{"compound": "Ca2GeP2", "space_group": "Cmc21", "system": "neutral P self-interstitial, 30 atoms/cell", "method": "r²SCAN", "maximum change in position of a host atom [angstrom]": 0.826}